Task: estimate the r2SCAN result for Ta2PdPt6 [#12].
Answer: average Bader volume of Ta 11.9 Å3, average Bader volume of Pd 14.3 Å3 and average Bader volume of Pt 17.0 Å3

Task: estimate the r2SCAN result for Zr4In2CN [#164].
Answer: Re(ε) at 633 nm 3.2 and imaginary part of the dielectric function at 633 nm 21

Task: estimate the LDA result for PdMg5 [#189].
Answer: enthalpy of formation -0.23 eV/atom

Q: What does r2SCAN give for Li2CdSnS4 [Pmn21]?
A: The normalized first moment of the occupied S 3p projected density of states about the VBM is -1.53 eV.

Task: estimate the r2SCAN+rVV10 result for La2PdAs [#63].
Answer: calculated E_gap 0.00 eV

Task: estimate the r2SCAN+rVV10 result for Ag3AlP2 [#6].
Answer: enthalpy of formation -0.18 eV/atom

Q: What does PBEsol give for Ta2MoO8 [#35]?
A: The calculated E_gap is 1.26 eV.

Q: What does BEEF-vdW give for CaPtAl4Ge2 [#166]?
A: The mean atomic volume is 20.4 Å3/atom.